First-principles data

Formula  Space group  Theory  Remark  Result
K2PdH8F12  P-1  r²SCAN+rVV10  -  conventional cell volume (23 atoms) 276.2 Å³
T′-neodymium copper oxide  -  PBEsol  -  conventional cell volume (14 atoms) 187.2 Å³
CuZrGe₂  P4/nmm  r²SCAN+rVV10  -  conventional cell volume 130.6 Å³; number of formula units Z 2
Cu₂PdSc₄Mg  R3̄m  r2SCAN  -  conventional cell volume (hexagonal axes, Z = 3) 445.5 Å³; volume per atom 18.56 Å³
Gd2S3-type yttrium sesquioxide  -  PBEsol  -  conventional cell volume (20 atoms) 250.5 Å³
Ga₃Ti₅  P6₃/mcm  PBE  -  conventional cell volume 266.4 Å³; number of atoms in the cell 16; volume per atom 16.65 Å³
Au₃HgY₂Mg₂  I4mm  TM  -  conventional cell volume 327.8 Å³; number of atoms in the cell 16
BAlPSb  P3m1  MACE-MPA-0 (machine-learned potential)  -  conventional cell volume (4 atoms) 70.88 Å³; volume per atom 17.72 Å³
Mn₂Ca₃N₂F₄  Pmmn  r2SCAN  -  conventional cell volume 298.8 Å³; number of formula units Z 2
InPd₈B  R3̄  r2SCAN  -  conventional cell volume (hexagonal axes, 30 atoms) 441.0 Å³
CuAg₂AsSe₄  I4̄  PET-MAD-S 1.6 (machine-learned potential)  -  conventional cell volume (16 atoms) 390.5 Å³
GeTiO4  Cmmm  PBE  -  conventional cell volume (Z = 2) 122.0 Å³
LiCrO₂ (lithium chromite)  Cmc2₁  r²SCAN+U  -  conventional cell volume (Z = 8) 285.8 Å³
Co₅Hf  P6/mmm  r2SCAN  -  conventional cell volume 76.56 Å³; number of formula units Z 1
MnFe2Ni3  P4/mmm  MEAM (force field)  -  conventional cell volume (Z = 1) 70.00 Å³; volume per atom 11.67 Å³
Au3CoNi2O6  C2/m  r²SCAN+rVV10  not the ground state  conventional cell volume (Z = 2) 267.0 Å³